Formula	Symmetry	Method	Result
Ni4Al11	P-1	r²SCAN	ρλ along the worst axis 17.7 ×10⁻¹⁶ Ω m²
Mg2Ag2Ga3	C2/m	r²SCAN	unscreened Drude ħω_p 6.64 eV; lowest of the three principal unscreened plasma energies 6.34 eV; lowest plasmon energy ħω_pl 12.08 eV; −Re(ε)/Im(ε) at a wavelength of 633 nm 0.68; solar absorptance at zero transmittance 26 %; light transmittance τv of a 10 nm layer 16 %